r²SCAN+rVV10 predicts that As2 Cl9 Cs3 (space group No. 164) has a C11 of 30.2 GPa, a C12 of 9.8 GPa, a C13 of 9.5 GPa, a C33 of 38.6 GPa, a C44 of 9.9 GPa and a C14 of 1.3 GPa. DFT (r2SCAN) predicts that Ca2 Ge1 S4 (space group No. 40) has a bulk modulus K of 40 GPa. r²SCAN+U+rVV10 predicts that Mo1 O7 W2 (space group No. 2) (remark: the magnetic order is undecided) has a magnetic moment per atom of 0.00 μ_B/atom. LDA (VWN) gives Bi2 Ga1 Pb1 (space group No. 225) (remark: doubtful) a mean density of states in a window of roughly ±0.2 eV centred on E_F of 0.680 states/eV per atom and a mean Fermi speed of 9.316 10⁵ m/s.